Calculated properties

Hf4NbFe5 (P4/mmm), AFM, alternating (110) planes | PBEsol | density of states within about 0.4 eV of the Fermi energy: 0.805 states/eV per atom | maximum spin magnetic moment on a single atom: 0.228 μ_B | E − EFM (reference started ferromagnetic): 10.21 meV per Fe atom
LaNi2B2C (lanthanum nickel borocarbide) (I4/mmm) | PBEsol | density of states within about 0.4 eV of the Fermi energy: 0.351 states/eV per atom | highest phonon frequency at q = 0 for the cell used in the calculation: 1274 cm⁻¹
Ti2Rh3Cu (P-3m1) | PBEsol | density of states within about 0.4 eV of the Fermi energy: 0.431 states/eV per atom | isotropic shear modulus μ (Hill approximation): 68.10 GPa | Hill-averaged Young's modulus: 185.1 GPa | elastic stiffness constant C11: 337.4 GPa | elastic stiffness constant C12: 178.2 GPa | elastic stiffness constant C13: 146.8 GPa
TaWMo2C4 (P3m1), B on the C site (B_C) (next to 3 Ta and 3 W), site fraction 1/16 | r²SCAN | density of states within about 0.4 eV of the Fermi energy: 0.369 states/eV per atom
Y4As3Te (P63/mmc) | HISS | density of states within about 0.4 eV of the Fermi energy: 0.211 states/eV per atom
Ta2TiSi3C6 (P3m1), +3% biaxial strain in the (11-20) plane, other dimensions held | r²SCAN (remark: doubtful: the average over energy may be far from the value at the Fermi level itself, and can even change the other way) | density of states within about 0.4 eV of the Fermi energy: 0.293 states/eV per atom
AlB2-type zirconium diboride, Nb on the Zr site (Nb_Zr), site fraction 1/8 | AM05 | density of states within about 0.4 eV of the Fermi energy: 0.150 states/eV per atom
TiPtTe4 (P-3m1) | r²SCAN+D3(BJ) | density of states within about 0.4 eV of the Fermi energy: 0.496 states/eV per atom
Nb3Ru (P4/mmm), neutral vacant Ru site (Va_Ru), 32-atom host supercell | r²SCAN | density of states within about 0.4 eV of the Fermi energy: 0.674 states/eV per atom
TiMoSeTe3 (P-1), neutral Cu at an interstitial site (Cu_i), 24-atom host supercell | r²SCAN+rVV10 (remark: doubtful: the average over energy may be far from the value at the Fermi level itself, and can even change the other way) | density of states within about 0.4 eV of the Fermi energy: 0.480 states/eV per atom
Cu3SbSe4 (I-42m), Te on the Sb site (Te_Sb), site fraction 1/4 | PBEsol | density of states within about 0.4 eV of the Fermi energy: 0.411 states/eV per atom
Yb4Rh7Sb6 (Im-3m), Pb on the Sb site (Pb_Sb), site fraction 1/24 | r²SCAN (remark: doubtful: two programs disagree under PBEsol) | density of states within about 0.4 eV of the Fermi energy: 3.622 states/eV per atom
Ta3Nb2CrC6 (P3m1), Fe on the Cr site (Fe_Cr), site fraction 1/4 | HSEsol (remark: doubtful: the cell isn't fully relaxed) | density of states within about 0.4 eV of the Fermi energy: 0.241 states/eV per atom | spin polarization P close to the Fermi level: -12.23 % | cell spin magnetic moment: 11.07 μ_B | maximum spin magnetic moment on a single atom: 3.557 μ_B
Zr8Ga4CN3 (P-3m1) | PBEsol | density of states within about 0.4 eV of the Fermi energy: 0.346 states/eV per atom
MgRuAs (Pnma) | LDA | density of states within about 0.4 eV of the Fermi energy: 0.452 states/eV per atom
Nb4SnC3 (P6_3/mmc) | PBEsol | density of states within about 0.4 eV of the Fermi energy: 0.405 states/eV per atom